In experiments on CaMgSiO4 (Pnma), the bulk modulus is 113 GPa (olivine, single crystal, 300 K, isothermal, K' fixed at 4, natural sample with minor Fe, high-pressure X-ray diffraction). Calculations on monticellite (CaMgSiO4) (Pnma) with r2SCAN meta-GGA yield a bulk modulus B0 of 111 GPa. Calculations on ZnRu (Pm-3m) with SevenNet-l3i5 (machine-learned potential) yield a bulk modulus B0 of 168 GPa. Calculations on Au₂Pd₃Sr (P6/mmm) with r2SCAN meta-GGA yield a bulk modulus B0 of 113 GPa. Calculations on ordered Sr₀.₅Ca₀.₅Rh₂ (P-3m1) with r2SCAN meta-GGA yield a bulk modulus B0 of 127 GPa. Calculations on Al₂Ni₉Te (P4/mmm) with r2SCAN meta-GGA yield a bulk modulus B0 of 189 GPa. Calculations on Al₆NiCu₅Se₁₂ (Pmm2) with r2SCAN meta-GGA yield a bulk modulus B0 of 73 GPa. Calculations on RhNi₆Cr₂ (Fmmm) with r2SCAN meta-GGA yield a bulk modulus B0 of 186 GPa. With r2SCAN+rVV10, we obtain for ScY₂Te₃ (Immm) a bulk modulus B0 of 68 GPa. With r2SCAN+U, we obtain for CoKO₂ (R-3m) (NM calculation) a bulk modulus B0 of 147 GPa. With DFT-LDA, we obtain for CaO₃ (Aea2) a bulk modulus B0 of 91 GPa. Calculations on ZrSc₃P₃ (P2₁3) with r2SCAN meta-GGA yield a bulk modulus B0 of 115 GPa. Calculations on IrPdTe₄ (P2/m) with r2SCAN+rVV10 yield a bulk modulus B0 of 60 GPa.